Simulation summary

compound, space group, system, theory, remark, result
ZrSi2(010) on a CrN(100) substrate, -, -, r²SCAN+rVV10 with HSE06 band edges, this method failed a lab check: a barrier's change between two metals on one substrate, barrier height Φ_Bn 0.398 eV; barrier height Φ_Bp 1.22 eV
Ca6Au2In, Immm, -, r²SCAN, -, calculated band gap 0.00 eV
rhombohedral SrRh6Ga12, "R-3m, No. 166", -, r²SCAN, -, worst-axis ρ_0λ 28.3 ×10⁻¹⁶ Ω m²
tetragonal Ba2AgAu3Sn4, "P-4m2, No. 115", -, r²SCAN, -, ratio of absorption cross-section to particle volume for a small sphere suspended in water at wavelengths of 400 to 700 nm 21 μm²/μm³; ratio of absorption cross-section to particle volume for a small sphere suspended in water at wavelengths of 700 to 1350 nm 7.2 μm²/μm³
tetragonal InSiAsO6, "P42nm, No. 102", -, HSE06, -, formation energy -1.70 eV/atom
cubic ordered W0.75Mo0.25, "Fm-3m, No. 225", (3 3 1) facet, r²SCAN, -, work function Φ 4.39 eV
orthorhombic Sn2Nb2O7, "Iba2, No. 45", -, r²SCAN, -, magnetization M 0.00 Bohr magnetons per atom
SrPtZn4, P-6m2, -, r²SCAN, -, bulk elastic modulus 81 GPa
tetragonal ordered Cd0.5Zn0.5SiAs2, "I-4, No. 82", -1% (100) biaxial strain, HSE06, -, lowest zone-centre optic mode frequency (negative when imaginary) 62.57 cm-1
rhombohedral SrBi2ZrO6, "R3, No. 146", -, SevenNet-0 (machine-learned potential), -, Hill shear modulus 12.71 GPa; isotropic Young's modulus in the Voigt–Reuss–Hill (VRH) scheme 35.85 GPa; elastic stiffness c11 110.3 GPa; elastic stiffness c12 85.60 GPa; elastic stiffness c13 40.13 GPa; elastic stiffness c33 78.69 GPa
tetragonal ordered Sc0.75Al0.25N, "I4/mmm, No. 139", +0.5% (001) biaxial strain, vdW-DF-cx, -, volume 10.7 Å³/atom
tetragonal LaFe2B2, "I4/mmm, No. 139", -, r²SCAN, -, reflectance dip wavelength 620 nm; reflectance at the dip 42 %
TaNi14Zn, P4/mmm, "neutral Zn-on-Ni antisite (site 5 of 5), 32-atom cell", r²SCAN, -, mean outward displacement of first-shell atoms from the defect site 0.023 Å; largest displacement magnitude among host-lattice atoms 0.078 Å
rhombohedral MgCd6SeTe6, "R3m, No. 160", -, PBEsol, -, CBM effective mass 0.07 m₀
orthorhombic ScPdGa2, "Pnma, No. 62", -, r²SCAN, -, ratio of absorption cross-section to particle volume for a small sphere suspended in water at wavelengths of 400 to 700 nm 14 μm²/μm³; ratio of absorption cross-section to particle volume for a small sphere suspended in water at wavelengths of 700 to 1350 nm 4.8 μm²/μm³
tetragonal ZrPtPd2, "P4/mmm, No. 123", -, HSE06, -, bulk elastic modulus 205 GPa